DFT results

Mg2Tl (No. 189)
functional: DFT-r2SCAN
intrinsic resistivity at 300 K: 22 uOhm cm